{"compound": "CrWN2", "space_group": "P-6m2", "method": "DFT-PBEsol", "remark": "doubtful; another spin order may be lower", "magnetic moment [μB/formula unit]": 0.52}
{"compound": "CaO (calcia)", "space_group": "#123", "method": "DFT-r2SCAN", "magnetic moment per formula unit [μB]": 0.00}
{"compound": "As8S3", "space_group": "#155", "method": "DFT-r2SCAN", "magnetic moment per formula unit [μB]": 0.00}
{"compound": "antiperovskite Mg3AsN", "space_group": "#221", "method": "r2SCAN+rVV10", "net magnetic moment [μB/formula unit]": 0.00}
{"compound": "PdTe3", "space_group": "#186", "method": "r2SCAN+rVV10", "magnetic moment per formula unit [μB]": 0.00}
{"compound": "MnNi5Si", "space_group": "#123", "method": "DFT-r2SCAN", "magnetic moment [μB per formula unit]": 4.65}
{"compound": "CaBiFeO5", "space_group": "#14", "method": "r2SCAN+U", "net magnetic moment [μB/formula unit]": 0.00}
{"compound": "LiFe2TaO6", "space_group": "#43", "method": "r2SCAN+U", "net magnetic moment [μB/formula unit]": 0.00}
{"compound": "Ba2Hg", "space_group": "#139", "method": "r2SCAN+rVV10", "total spin moment [μB/formula unit]": 0.00}
{"compound": "LiBaAgSiS4", "space_group": "#82", "method": "DFT-r2SCAN", "magnetic moment [μB per formula unit]": 0.00}
{"compound": "MnCo8", "space_group": "#139", "method": "DFT-r2SCAN", "magnetic moment [μB/formula unit]": 18.09}
{"compound": "CaZnOS (calcium zinc oxysulfide)", "space_group": "#160", "method": "r2SCANh", "magnetic moment per formula unit [μB]": 0.00}